Calculated properties

compound  space group  functional  result  measured
Hf₂FePd₉  P4/mmm  r2SCAN  ΔE_hull 0.0 meV atom⁻¹; cohesive energy 5.17 eV atom⁻¹; total DOS at the Fermi energy 0.15 per eV per atom; unrenormalised electronic heat capacity coefficient 4.2 mJ/(mol K²); theoretical density 12.36 g/cm³; heat of formation with spin-orbit effects included -0.647 eV atom⁻¹  -
YGe2  Cm  r2SCAN  ΔE_hull 79 meV atom⁻¹; cohesive energy 4.57 eV atom⁻¹; total DOS at the Fermi energy 0.16 per eV per atom; unrenormalised electronic heat capacity coefficient 1.14 mJ/(mol K²); theoretical density 5.96 g/cm³  -
SrCaLa₂S₄  P2/m  r2SCAN+rVV10  ΔE_hull 63 meV atom⁻¹; cohesive energy 5.53 eV atom⁻¹; total DOS at the Fermi energy 0.41 per eV per atom; unrenormalised electronic heat capacity coefficient 7.68 mJ/(mol K²); theoretical density 4.42 g/cm³  -
UPt₂Ge₂  P4/nmm  r2SCAN  ΔE_hull 12 meV atom⁻¹; cohesive energy 5.67 eV atom⁻¹; total DOS at the Fermi energy 0.45 per eV per atom; unrenormalised electronic heat capacity coefficient 5.35 mJ/(mol K²); theoretical density 13.68 g/cm³; heat of formation with spin-orbit effects included -0.726 eV atom⁻¹  Sommerfeld coefficient 14 mJ/(mol K²) (CaBe2Ge2 type)
Ba2AgIn  P4/mmm  r2SCAN  ΔE_hull 51 meV atom⁻¹; cohesive energy 2.71 eV atom⁻¹; total DOS at the Fermi energy 0.57 per eV per atom; unrenormalised electronic heat capacity coefficient 5.40 mJ/(mol K²); theoretical density 5.64 g/cm³  -
Mg2PdCu2  R-3m  r2SCAN  ΔE_hull 105 meV atom⁻¹; cohesive energy 3.32 eV atom⁻¹; total DOS at the Fermi energy 0.26 per eV per atom; unrenormalised electronic heat capacity coefficient 3.10 mJ/(mol K²); theoretical density 6.38 g/cm³  -
Mg₇Zr  Fm3̄m  r2SCAN  ΔE_hull 53 meV atom⁻¹; cohesive energy 2.16 eV atom⁻¹; total DOS at the Fermi energy 0.58 per eV per atom; unrenormalised electronic heat capacity coefficient 10.88 mJ/(mol K²); theoretical density 2.40 g/cm³  -
YCu₂Ge  Cmcm  r2SCAN  ΔE_hull 114 meV atom⁻¹; cohesive energy 4.41 eV atom⁻¹; total DOS at the Fermi energy 0.46 per eV per atom; unrenormalised electronic heat capacity coefficient 4.32 mJ/(mol K²); theoretical density 7.15 g/cm³  -
V₄FeNi₅  P4/mmm  r2SCAN  ΔE_hull 41 meV atom⁻¹; cohesive energy 4.82 eV atom⁻¹; total DOS at the Fermi energy 0.74 per eV per atom; unrenormalised electronic heat capacity coefficient 17.4 mJ/(mol K²); theoretical density 7.99 g/cm³  -
Ca₃Zn₈Al₃  Immm  r2SCAN  ΔE_hull 21 meV atom⁻¹; cohesive energy 2.35 eV atom⁻¹; total DOS at the Fermi energy 0.36 per eV per atom; unrenormalised electronic heat capacity coefficient 11.9 mJ/(mol K²); theoretical density 4.64 g/cm³  -
LaAgSn  P-6m2  r2SCAN  ΔE_hull 74 meV atom⁻¹; cohesive energy 4.00 eV atom⁻¹; total DOS at the Fermi energy 0.71 per eV per atom; unrenormalised electronic heat capacity coefficient 5.01 mJ/(mol K²); theoretical density 7.55 g/cm³; heat of formation with spin-orbit effects included -0.650 eV atom⁻¹  -
Co₆AlGe  P4/mmm  r2SCAN  ΔE_hull 111 meV atom⁻¹; cohesive energy 4.53 eV atom⁻¹; total DOS at the Fermi energy 0.66 per eV per atom; unrenormalised electronic heat capacity coefficient 12.40 mJ/(mol K²); theoretical density 8.13 g/cm³  -
RhAuIn₄  P4/mmm  r2SCAN  ΔE_hull 2 meV atom⁻¹; cohesive energy 3.45 eV atom⁻¹; total DOS at the Fermi energy 0.42 per eV per atom; unrenormalised electronic heat capacity coefficient 5.94 mJ/(mol K²); theoretical density 9.44 g/cm³; heat of formation with spin-orbit effects included -0.385 eV atom⁻¹  -
Y2Pt6Si  R-3m  r2SCAN  ΔE_hull 0.0 meV atom⁻¹; cohesive energy 6.40 eV atom⁻¹; total DOS at the Fermi energy 0.33 per eV per atom; unrenormalised electronic heat capacity coefficient 7.02 mJ/(mol K²); theoretical density 14.44 g/cm³; heat of formation with spin-orbit effects included -1.135 eV atom⁻¹  -
Hf₂SnN  R3m  r2SCAN  ΔE_hull 70 meV atom⁻¹; cohesive energy 6.28 eV atom⁻¹; total DOS at the Fermi energy 0.33 per eV per atom; unrenormalised electronic heat capacity coefficient 3.16 mJ/(mol K²); theoretical density 12.24 g/cm³; heat of formation with spin-orbit effects included -1.087 eV atom⁻¹  -
NiPd₁₂Cu₃  P4/mmm  r2SCAN  ΔE_hull 15 meV atom⁻¹; cohesive energy 4.13 eV atom⁻¹; total DOS at the Fermi energy 1.03 per eV per atom; unrenormalised electronic heat capacity coefficient 38.9 mJ/(mol K²); theoretical density 11.23 g/cm³  -
YNi3B2  P6/mmm  r2SCAN  ΔE_hull 73 meV atom⁻¹; cohesive energy 5.53 eV atom⁻¹; total DOS at the Fermi energy 0.62 per eV per atom; unrenormalised electronic heat capacity coefficient 8.76 mJ/(mol K²); theoretical density 7.19 g/cm³  -
BaYAu₂  P4/mmm  r2SCAN  ΔE_hull 62 meV atom⁻¹; cohesive energy 4.06 eV atom⁻¹; total DOS at the Fermi energy 0.86 per eV per atom; unrenormalised electronic heat capacity coefficient 8.16 mJ/(mol K²); theoretical density 9.54 g/cm³; heat of formation with spin-orbit effects included -0.830 eV atom⁻¹  -
Ra₃Mn₂S₆  I4/mmm  r2SCAN+rVV10  ΔE_hull 40 meV atom⁻¹; cohesive energy 4.46 eV atom⁻¹; total DOS at the Fermi energy 0.33 per eV per atom; unrenormalised electronic heat capacity coefficient 8.7 mJ/(mol K²); theoretical density 5.57 g/cm³; heat of formation with spin-orbit effects included -1.700 eV atom⁻¹  -
SrCaAg₁₀  Pmmm  r2SCAN  ΔE_hull 3 meV atom⁻¹; cohesive energy 2.88 eV atom⁻¹; total DOS at the Fermi energy 0.35 per eV per atom; unrenormalised electronic heat capacity coefficient 10.0 mJ/(mol K²); theoretical density 7.88 g/cm³  -
PdSbO₄  Pnc2  r2SCAN  ΔE_hull 23 meV atom⁻¹; cohesive energy 4.03 eV atom⁻¹; total DOS at the Fermi energy 0.23 per eV per atom; unrenormalised electronic heat capacity coefficient 3.30 mJ/(mol K²); theoretical density 7.09 g/cm³; heat of formation with spin-orbit effects included -1.025 eV atom⁻¹  -
Y2MgS3  P-3m1  r2SCAN  ΔE_hull 40 meV atom⁻¹; cohesive energy 5.17 eV atom⁻¹; total DOS at the Fermi energy 0.29 per eV per atom; unrenormalised electronic heat capacity coefficient 4.08 mJ/(mol K²); theoretical density 4.10 g/cm³  -
Hf₃ZrPt₂  P4mm  r2SCAN  ΔE_hull 47 meV atom⁻¹; cohesive energy 6.82 eV atom⁻¹; total DOS at the Fermi energy 0.46 per eV per atom; unrenormalised electronic heat capacity coefficient 6.54 mJ/(mol K²); theoretical density 14.49 g/cm³; heat of formation with spin-orbit effects included -0.787 eV atom⁻¹  -
Ba₄Bi₅As₂  P2/m  r2SCAN+rVV10  ΔE_hull 40 meV atom⁻¹; cohesive energy 3.43 eV atom⁻¹; total DOS at the Fermi energy 0.38 per eV per atom; unrenormalised electronic heat capacity coefficient 9.7 mJ/(mol K²); theoretical density 7.48 g/cm³; heat of formation with spin-orbit effects included -0.922 eV atom⁻¹  -